Computed values

Compound & Space group & Functional & Remark & Result \\
\hline
BaZnAl & Cmcm & r2SCAN+rVV10 & elastically unstable & stiffness matrix element C$_{44}$ 8.8 GPa; stiffness matrix element C$_{55}$ 17.9 GPa; stiffness matrix element C$_{66}$ -9.2 GPa \\
CaZnFe(AsO$_{4}$)$_{2}$(O$_{2}$) & P$\bar{1}$, No. 2 & r2SCAN+U & - & stiffness matrix element C$_{24}$ -17.9 GPa; stiffness matrix element C$_{25}$ -8.8 GPa; stiffness matrix element C$_{26}$ 14.1 GPa; stiffness matrix element C$_{35}$ 6.2 GPa; stiffness matrix element C$_{36}$ 7.6 GPa \\
Zr$_{2}$Ir$_{2}$Zn & Immm, No. 71 & r²SCAN & - & stiffness matrix element C$_{11}$ 235 GPa; stiffness matrix element C$_{12}$ 148 GPa; stiffness matrix element C$_{13}$ 164 GPa; stiffness matrix element C$_{22}$ 330 GPa; stiffness matrix element C$_{23}$ 102 GPa; stiffness matrix element C$_{33}$ 242 GPa \\
Y247 (Y-247) & - & r²SCAN & - & stiffness matrix element C$_{11}$ 265 GPa; stiffness matrix element C$_{12}$ 74.5 GPa; stiffness matrix element C$_{13}$ 118 GPa; stiffness matrix element C$_{22}$ 158 GPa; stiffness matrix element C$_{23}$ 59.3 GPa; stiffness matrix element C$_{33}$ 227 GPa \\
LaY$_{2}$S$_{4}$ & Cmcm, No. 63 & r²SCAN & - & stiffness matrix element C$_{44}$ 31.3 GPa; stiffness matrix element C$_{55}$ 38.9 GPa; stiffness matrix element C$_{66}$ 57.2 GPa \\
InSbS$_{4}$ & P2/m, No. 10 & r2SCAN+rVV10 & - & stiffness matrix element C$_{44}$ 10.1 GPa; stiffness matrix element C$_{55}$ 8.6 GPa; stiffness matrix element C$_{66}$ 43.2 GPa; stiffness matrix element C$_{15}$ 0.5 GPa; stiffness matrix element C$_{25}$ -2.0 GPa; stiffness matrix element C$_{35}$ 0.6 GPa \\
YPO4 & P21/c & r²SCAN & - & stiffness matrix element C$_{44}$ 69.0 GPa; stiffness matrix element C$_{55}$ 63.3 GPa; stiffness matrix element C$_{66}$ 60.4 GPa; stiffness matrix element C$_{15}$ 5.5 GPa; stiffness matrix element C$_{25}$ -16.2 GPa; stiffness matrix element C$_{35}$ -14.8 GPa \\
Ag4As & I4/m & r²SCAN & - & stiffness matrix element C$_{16}$ -7.4 GPa \\
CaMgAu & P4/nmm, No. 129 & r²SCAN & - & stiffness matrix element C$_{11}$ 69.8 GPa; stiffness matrix element C$_{12}$ 40.5 GPa; stiffness matrix element C$_{13}$ 41.2 GPa; stiffness matrix element C$_{33}$ 80.2 GPa; stiffness matrix element C$_{44}$ 25.1 GPa; stiffness matrix element C$_{66}$ 26.7 GPa \\
Y$_{2}$O$_{2}$(O$_{2}$) & C2/m, No. 12 & r²SCAN & - & stiffness matrix element C$_{44}$ 82.3 GPa; stiffness matrix element C$_{55}$ 89.1 GPa; stiffness matrix element C$_{66}$ 77.9 GPa; stiffness matrix element C$_{15}$ -55.6 GPa; stiffness matrix element C$_{25}$ 20.2 GPa; stiffness matrix element C$_{35}$ 12.0 GPa \\
SrNiPdZn & R3m, No. 160 & r²SCAN & - & stiffness matrix element C$_{11}$ 137 GPa; stiffness matrix element C$_{12}$ 48.6 GPa; stiffness matrix element C$_{13}$ 24.5 GPa; stiffness matrix element C$_{33}$ 93.3 GPa; stiffness matrix element C$_{44}$ 14.4 GPa; stiffness matrix element C$_{14}$ 2.2 GPa \\
HfZr$_{4}$O & C2/c, No. 15 & r²SCAN & - & stiffness matrix element C$_{44}$ 70.6 GPa; stiffness matrix element C$_{55}$ 68.8 GPa; stiffness matrix element C$_{66}$ 49.2 GPa; stiffness matrix element C$_{15}$ -2.0 GPa; stiffness matrix element C$_{25}$ 5.3 GPa; stiffness matrix element C$_{35}$ -9.4 GPa \\
zirconium nitride fluoride & P2$_{1}$/c, No. 14 & r²SCAN & - & stiffness matrix element C$_{46}$ -2.2 GPa \\
ScRhZn4 & F-43m & r²SCAN & - & stiffness matrix element C$_{11}$ 252 GPa; stiffness matrix element C$_{12}$ 73.8 GPa; stiffness matrix element C$_{44}$ 82.5 GPa \\
La2MgZrO6 & P21/c & r²SCAN & - & stiffness matrix element C$_{44}$ 95.8 GPa; stiffness matrix element C$_{55}$ 83.8 GPa; stiffness matrix element C$_{66}$ 70.6 GPa; stiffness matrix element C$_{15}$ 2.1 GPa; stiffness matrix element C$_{25}$ 2.5 GPa; stiffness matrix element C$_{35}$ -6.9 GPa \\
Ba$_{2}$MgPd$_{2}$Al & Ibam, No. 72 & r2SCAN+rVV10 & - & stiffness matrix element C$_{44}$ 14.5 GPa; stiffness matrix element C$_{55}$ 18.8 GPa; stiffness matrix element C$_{66}$ 14.8 GPa \\